DFT results

r2SCAN gives Cu6GaGe in Pmm2 an incompressibility of 147 GPa.
PBEsol gives LaY3Ag2 in P4/mmm an incompressibility of 50 GPa.
r²SCAN+rVV10 predicts that TlCl in Cmcm has an incompressibility of 24 GPa. Measurements on TlCl (cubic, Pm-3m) find a bulk modulus of 23.6 GPa (single crystal, 293 K, from single-crystal elastic constants).
r2SCAN gives Co2O3 in Pbcn an incompressibility of 287 GPa.
PET-MAD-S 1.6 (machine-learned potential) gives Ca2AuC in Cmcm an incompressibility of 56 GPa.
optB88-vdW gives Zr3Al in Pm-3m an incompressibility of 102 GPa.
r²SCAN+U predicts that colquiriite-type LiCaCrF6 has an incompressibility of 71 GPa.
r²SCAN+rVV10 predicts that Ca4TiSn3Si4O20 in P-1 has an incompressibility of 129 GPa.
r²SCAN+rVV10 gives CsAg3Hg2SnAs4Se12 in C2 an incompressibility of 25 GPa.
r2SCAN predicts that akdalaite (Al5O7(OH)) has an incompressibility of 216 GPa.
r2SCAN gives La2CF in R-3m an incompressibility of 80 GPa.
r2SCAN gives NdZnIn in P63/mmc an incompressibility of 65 GPa.
r2SCAN predicts that Nd2Fe2O3Se2 in I4/mmm has an incompressibility of 90 GPa.
SevenNet-0 (machine-learned potential) gives Cr12CoRu3 in Fm-3 an incompressibility of 264 GPa.
r2SCAN gives NaP (sodium monophosphide) in P212121 an incompressibility of 30 GPa.
r2SCAN predicts that CeRu4B4 in I41/acd has an incompressibility of 261 GPa.